Q: What does PET-OMat-S (machine-learned potential) give for ScZrRuCo (P4mm) (-2.4% biaxial strain in the (100) plane)?
A: The lowest ω_opt(Γ) (< 0 if imaginary) is 119.8 1/cm.

Q: What does DFT-r2SCAN give for monoclinic Y3ONSe2 (C2/m)?
A: The modulus of rigidity is 46.0 GPa, the Young's modulus E is 116 GPa, the Poisson's coefficient ν is 0.26, the theoretical density is 5.19 g/cm³, the bulk modulus −V(∂P/∂V) is 76.4 GPa and the universal elastic anisotropy (AU) is 0.68.

Q: What does DFT-PBEsol give for trigonal GaAl3As3Sb (P3m1)?
A: The V/N is 24.3 Å³ per atom.

Task: estimate the DFT-r2SCAN result for SrAu2P (I-4m2).
Answer: 400–700 nm absorption cross section per volume of a sphere in water in the small-particle limit 6.1 μm²/μm³ and 700–1350 nm absorption cross section per volume of a sphere in water in the small-particle limit 8.2 μm²/μm³

Q: What does MACE-MPA-0 (machine-learned potential) give for rhombohedral Ru3Rh2Co2 (R-3m)?
A: The polycrystalline shear modulus in the Voigt-Reuss-Hill approximation is 143.7 GPa, the VRH-averaged elastic modulus E is 363.3 GPa, the C11 is 503.7 GPa, the C12 is 172.8 GPa, the C13 is 127.8 GPa and the C33 is 452.4 GPa.

Task: estimate the r2SCAN+rVV10 with HSE06 band edges result for cubic Na2S(111) grown on cubic GaAs(100), lattice match 4.
Answer: valence band lineup (film measured from the substrate) -1.72 eV and conduction band lineup (film measured from the substrate) 0.561 eV

Task: estimate the DFT-r2SCAN result for Mg4Ni6Ge2O12(AsO4) (Cm).
Answer: calculated minimum direct energy gap 1.26 eV

Task: estimate the DFT-r2SCAN result for hexagonal La3NiPt2Sn3 (P-62m) (remark: metallic, and in good metals electrons carry most of the heat).
Answer: B/G 2.15, longitudinal sound velocity 3.99 km s⁻¹, transverse speed of sound 2.14 km s⁻¹, average sound velocity 2.39 km s⁻¹, characteristic Debye temperature Θ 248 K and minimum lattice thermal conductivity κ_min 0.56 W m-1 K-1

Q: What does r2SCAN+rVV10 give for orthorhombic CuP4S3I (Cmce)?
A: The V/N is 24.1 Å³ per atom.

Task: estimate the r2SCAN + spin-orbit coupling result for CoNi9Sb2 (P4/mmm).
Answer: spin magnetization 0.34 T

Task: estimate the r2SCAN+U result for PuO2Cl2 (Pnma).
Answer: E_hull 28 meV per atom and theoretical density 5.32 g/cm³

Task: estimate the r2SCAN + spin-orbit coupling result for electrons as charge carriers in monoclinic CdGeAsP (Cc) (remark: The undoped crystal's own electrons and holes change the coefficient by 10 μV/K or more up to 10¹⁸ per cm³ at 900 K, and the second set's often at heavier doping and lower temperature too. Those values hang on the gap, and on giving electrons and holes the same relaxation time. r2SCAN usually makes a gap too narrow. HSE06 gives these bands a gap of 1.06 eV).
Answer: S (300 K, doping 1e+18 cm⁻³) -154 uV/K and S (300 K, doping 1e+19 cm⁻³) -48 uV/K

Task: estimate the DFT-r2SCAN result for hexagonal GdReH9 (P63/mmc).
Answer: V/N 7.8 Å³ per atom

Task: estimate the HSE06 + spin-orbit coupling result for hole transport in rhombohedral AgSb(SO4)2 (R-3).
Answer: S (600 K, doping 1e+18 cm⁻³) 823 uV/K, S (600 K, doping 1e+19 cm⁻³) 625 uV/K, S (600 K, doping 1e+20 cm⁻³) 426 uV/K and S (600 K, doping 1e+21 cm⁻³) 223 uV/K

Task: estimate the revTPSS result for tellurium-site antimony in a sheet of WTe2 (substituted fraction x = 1/24) (remark: doubtful).
Answer: E_vac − EF 4.98 eV

Q: What does DFT-r2SCAN give for cubic Cs2RbInF6 (Fm-3m)?
A: The In 5p orbital occupancy per atom is 0.6, the In 5p-band center vs. VBM (occupied states) is -2.01 eV, the F 2p orbital occupancy per atom is 5.7 and the F 2p-band center vs. VBM (occupied states) is -0.80 eV.